## AlN (aluminum nitride), Sc-C pair (Sc_Al–C_N)
HSE06 hybrid DFT results
remark: C_N–Sc_Al(+4) may not be converged; C_N(+5) may not be converged
binding energy E_b for E_F at the VBM (energy released on pairing): 0.57 eV

## monoclinic hafnia in P2_1/c, #14, F-C pair (F_i–C_O)
HSE06 hybrid DFT results
remark: C_O–F_i can rearrange into a lower defect; the host may rearrange around F_i(0); F_i can rearrange into a lower defect
binding energy E_b for neutral pair from neutral constituents (energy released on pairing): 3.64 eV

## wurtzite ZnO in P63mc, Cu on Zn's site next to Li on Zn's site
HSE06 hybrid DFT results
remark: Li_Zn probably holds its hole too weakly here
binding energy E_b for (Cu_Zn-Li_Zn) (q = 0) from Cu_Zn (q = +1) + Li_Zn (q = -1) (energy released on pairing): 0.57 eV
binding energy E_b for (Cu_Zn-Li_Zn) (q = -1) from Cu_Zn (q = 0) + Li_Zn (q = -1) (energy released on pairing): 0.07 eV

## HfZrO4 (HZO) in Pc, #7, Y-Y pair (Y_Hf–Y_Hf), an ordered alloy
r2SCAN meta-GGA results
remark: the host may rearrange around Y_Hf–Y_Hf(+1); the host may rearrange around Y_Hf(+1)
binding energy E_b for (Y_Hf-Y_Hf) (q = +1) from Y_Hf (q = 0) + Y_Hf (q = +1) (energy released on pairing): 0.04 eV

## sinoite (disilicon dinitride oxide), H-vacancy pair (H_i–V_N)
HSE06 hybrid DFT results
remark: v_N–H_i(0) can rearrange into a lower defect; v_N–H_i can rearrange into a lower defect; v_N(0) can rearrange into a lower defect; v_N can rearrange into a lower defect
binding energy E_b for E_F at midgap (energy released on pairing): 2.54 eV
binding energy E_b for neutral pair from neutral constituents (energy released on pairing): 3.65 eV

## bixbyite indium(III) oxide, vacancy-Si pair (V_In–Si_In)
HSE06 hybrid DFT results
remark: the host may rearrange around Si_In–v_In(+1)
binding energy E_b for (Si_In-V_In) (q = +1) from Si_In (q = +1) + V_In (q = 0) (energy released on pairing): 1.25 eV

## m-zirconium dioxide, Y-Ta pair (Y_Zr–Ta_Zr)
HSE06 hybrid DFT results
binding energy E_b for (Ta_Zr-Y_Zr) (q = +1) from Ta_Zr (q = +1) + Y_Zr (q = 0) (energy released on pairing): 0.11 eV
binding energy E_b for (Ta_Zr-Y_Zr) (q = 0) from Ta_Zr (q = +1) + Y_Zr (q = -1) (energy released on pairing): 0.26 eV
binding energy E_b for (Ta_Zr-Y_Zr) (q = -1) from Ta_Zr (q = 0) + Y_Zr (q = -1) (energy released on pairing): 0.08 eV

## zinc-blende SiGe in F-43m, P on Ge's site next to interstitial O, an ordered alloy
HSE06 hybrid DFT results
binding energy E_b for E_F at the VBM (energy released on pairing): 0.32 eV
binding energy E_b for E_F at midgap (energy released on pairing): 0.32 eV
binding energy E_b for E_F at the CBM (energy released on pairing): 0.63 eV
binding energy E_b for neutral pair from neutral constituents (energy released on pairing): 0.33 eV

## GaN (gallium nitride), P-Be pair (P_N–Be_Ga)
HSE06 hybrid DFT results
remark: Be_Ga–P_N can rearrange into a lower defect
binding energy E_b for (Be_Ga-P_N) (q = +1) from Be_Ga (q = 0) + P_N (q = +1) (energy released on pairing): 1.79 eV
binding energy E_b for (Be_Ga-P_N) (q = 0) from Be_Ga (q = 0) + P_N (q = 0) (energy released on pairing): 1.15 eV
binding energy E_b for (Be_Ga-P_N) (q = -1) from Be_Ga (q = -1) + P_N (q = 0) (energy released on pairing): 0.41 eV

## MgO in Fm-3m, Li on Mg's site next to N on O's site
HSE06 hybrid DFT results
binding energy E_b for E_F at midgap (energy released on pairing): -0.67 eV
binding energy E_b for E_F at the CBM (energy released on pairing): -0.78 eV
binding energy E_b for neutral pair from neutral constituents (energy released on pairing): 1.48 eV

## CuAu-type InGaAs2, vacancy-Sn pair (V_Ga–Sn_In), an ordered alloy
HSE06 hybrid DFT results
remark: Sn_In–v_Ga can rearrange into a lower defect; v_Ga can rearrange into a lower defect
binding energy E_b for E_F at the VBM (energy released on pairing): 0.28 eV
binding energy E_b for E_F at midgap (energy released on pairing): 0.59 eV
binding energy E_b for E_F at the CBM (energy released on pairing): 0.82 eV
binding energy E_b for neutral pair from neutral constituents (energy released on pairing): 0.91 eV

## HfSiO4 in I41/amd, F on O's site next to La on Hf's site
HSE06 hybrid DFT results
binding energy E_b for (F_O-La_Hf) (q = +1) from F_O (q = +1) + La_Hf (q = 0) (energy released on pairing): 0.40 eV
binding energy E_b for (F_O-La_Hf) (q = 0) from F_O (q = +1) + La_Hf (q = -1) (energy released on pairing): 0.66 eV

## bixbyite yttria, vacancy-Ca pair (V_Y–Ca_Y)
PBE0 results
remark: the host may rearrange around Ca_Y–v_Y(+1); the host may rearrange around v_Y(+2); a lower state of v_Y(+2) may be missing
binding energy E_b for (Ca_Y-V_Y) (q = +1) from Ca_Y (q = -1) + V_Y (q = +2) (energy released on pairing): 0.74 eV

## 4H-SiC in P63mc, B on C's site next to F on C's site
r2SCAN meta-GGA results
binding energy E_b for (B_C-F_C) (q = +2) from B_C (q = -1) + F_C (q = +3) (energy released on pairing): 1.59 eV
binding energy E_b for (B_C-F_C) (q = 0) from B_C (q = -1) + F_C (q = +1) (energy released on pairing): 0.88 eV

## anatase TiO2 in I41/amd, N on O's site next to N on O's site
r2SCAN meta-GGA results
remark: the host may rearrange around N_O(+3); a level of N_O–N_O may be missing
binding energy E_b for (N_O-N_O) (q = +2) from N_O (q = -1) + N_O (q = +3) (energy released on pairing): 3.61 eV

## alpha-quartz silica, H-P pair (H_i–P_Si)
HSE06 hybrid DFT results
remark: P_Si–H_i(+2) is lower with its parts further apart
binding energy E_b for E_F at the VBM (energy released on pairing): -1.70 eV